DFT results

| compound | space group | case | theory | electronic specific heat coefficient [mJ/(mol K²)] |
|---|---|---|---|---|
| Sc3Ni2Ag | P4/mmm | -1.2% biaxial strain in the (100) plane | PBEsol+DMFT | 10.554 |